PBEsol predicts that α-LiBi has a cell volume of 46.16 Å³ and a number of formula units Z of 1.

HSE06+D3 gives InSH (Pm) a cell volume (Z = 2) of 135.6 Å³ and a volume per atom of 22.61 Å³.

r²SCAN+rVV10 predicts that K2PbZn2S4 (C2/m) has a cell volume (Z = 2) of 440.6 Å³ and a volume per atom of 24.48 Å³.

PBEsol predicts that CaPdZnGa (R3m) has a cell volume (hexagonal axes, Z = 3) of 242.6 Å³.

PET-OMAD-S (machine-learned potential) predicts that TaVN2 (P-6m2) has a cell volume (Z = 1) of 38.35 Å³ and a volume per atom of 9.587 Å³.

r2SCAN predicts that Sc2InC MAX phase has a cell volume of 148.4 Å³ and a number of formula units Z of 2.

r2SCAN gives ordered Mg0.5Cd0.5S (I-42d) a cell volume of 383.4 Å³, a number of atoms in the cell of 16 and a volume per atom of 23.96 Å³.

LDA predicts that RbPbIrH6 (P3m1) has a cell volume of 117.0 Å³, a number of atoms in the cell of 9 and a volume per atom of 13.00 Å³.

WC predicts that MnPtP (P4/nmm) has a cell volume of 82.37 Å³ and a number of formula units Z of 2.

MACE-MPA-0 (machine-learned potential) predicts that Sr2AlNbO6 (P4/mmm) has a cell volume of 125.2 Å³ and a number of formula units Z of 1.

PBEsol predicts that CaMg2P2O8 (P-3) has a cell volume of 174.3 Å³, a number of formula units Z of 1 and a volume per atom of 13.40 Å³.

r2SCAN gives BaSnP (P4/nmm) a cell volume of 196.3 Å³ and a number of atoms in the cell of 6.

PBEsol gives Ca3Al2In4 (C2/m) a cell volume (18 atoms) of 441.3 Å³ and a volume per atom of 24.51 Å³.

r²SCAN+U predicts that Ni2InGaO5 (C2/m) has a cell volume (72 atoms) of 787.7 Å³.

LDA gives ordered Mg0.5Zn0.5F2 (I4_1md) a cell volume of 263.3 Å³, a number of atoms in the cell of 24 and a volume per atom of 10.97 Å³.

r2SCAN predicts that Sr2Mg16In (R3m) has a cell volume (hexagonal axes, 57 atoms) of 1450 Å³.

r2SCAN predicts that Sn2Ge3SiN8 (Cm) has a cell volume of 300.3 Å³, a number of formula units Z of 2 and a volume per atom of 10.73 Å³.

r²SCAN+U predicts that 2H-AgFeO2 has a cell volume (Z = 2) of 99.84 Å³.

r2SCAN gives RhIr2Pt4 (R-3m) a cell volume (hexagonal axes, Z = 3) of 309.8 Å³.

r2SCAN gives NiRhAl2 (P4/mmm) a cell volume of 50.08 Å³ and a number of atoms in the cell of 4.

Stillinger-Weber (force field) gives Zn3Se2S (Cmc21) a cell volume of 525.1 Å³ and a number of atoms in the cell of 24.

GFN1-xTB (tight binding) gives α-Sn a cell volume (8 atoms) of 275.5 Å³.

r2SCAN predicts that LiSc3O (Pm-3m) has a cell volume of 87.90 Å³, a number of atoms in the cell of 5 and a volume per atom of 17.58 Å³.

r2SCAN predicts that ordered Ba0.75Ca0.25S (P4/mmm) has a cell volume (8 atoms) of 247.8 Å³.

PBE predicts that GaAl5P2As4 (Cm) has a cell volume of 543.1 Å³ and a number of formula units Z of 2.

r2SCAN predicts that Ca5MgAg4 (P4/mmm) has a cell volume (10 atoms) of 262.4 Å³.

r2SCAN predicts that clinopyroxene NaTiSi2O6 has a cell volume (40 atoms) of 438.4 Å³ and a volume per atom of 10.96 Å³.

r2SCAN predicts that CeCuIn (P-62m) has a cell volume (9 atoms) of 204.1 Å³.

r2SCAN predicts that SnNb2O6 (C2/c) has a cell volume (36 atoms) of 469.1 Å³.

r2SCAN predicts that Nb3SbS6 (P6_322) has a cell volume (20 atoms) of 407.0 Å³.

PBEsol gives Ru3Si2B2 (Cmmm) a cell volume (Z = 2) of 150.2 Å³.

r2SCAN predicts that YInSe3 (P2_1/m) has a cell volume (10 atoms) of 310.3 Å³ and a volume per atom of 31.03 Å³.